1. IrPt₄ (I4/m, #87), +1% uniaxial strain along [110]: MS-PBEl density of electronic states g(E) within roughly 0.2 eV on either side of the Fermi level 1.457 states/eV per atom, ΔE vs. the undeformed cell 1.194 meV/atom, uniaxial stress (tension positive) 2.489 GPa
2. LiLa2AuO2Te2 (P-4m2): MACE-MPA-0 (machine-learned potential) volume per atom 21.8 Å^3/atom
3. CsCoF₃ (C2/m, #12): r²SCAN+U Cs a-axis RMS displacement at 298 K 0.113 Å, Cs rms displacement from equilibrium along b, ⟨u_b²⟩^(1/2), at 298 K 0.114 Å, u_rms of Cs along c at 298 K 0.130 Å, Co a-axis RMS displacement at 298 K 0.095 Å, Co rms displacement from equilibrium along b, ⟨u_b²⟩^(1/2), at 298 K 0.095 Å, u_rms of Co along c at 298 K 0.090 Å
4. V₃GaC₂ (P6₃/mmc, #194): r²SCAN theoretical Eg 0.00 eV
5. BaMgAg₂ (R3m, #160): r²SCAN formation enthalpy -0.16 eV per atom
6. CoSb2O3Br2, sheet: HISS (remark: not the ground state) ionization energy 7.41 eV
7. KNaNdTaO₅ (P4/nmm, #129), W_Ta defect: r²SCAN with HSE06 band edges unpaired electron number in the q = +1 state 0.00, unpaired electron number in the q = 0 state 1
8. Ba4TeS3 (Cmmm): r²SCAN+rVV10 vibrational contribution to the free energy at 50 K 21 meV/atom, vibrational contribution to the free energy at 100 K 14 meV/atom, vibrational contribution to the free energy at 200 K -13 meV/atom, vibrational contribution to the free energy at 298 K -51 meV/atom, vibrational contribution to the free energy at 600 K -213 meV/atom, vibrational contribution to the free energy at 1000 K -487 meV/atom